DFT results

Formula  Symmetry  Method  NN Cu–Cu separation [Å]  NN Sc–Cu separation [Å]  NN Y–Cu separation [Å]
YScCu4  Immm, No. 71  r²SCAN  2.41  2.86  2.91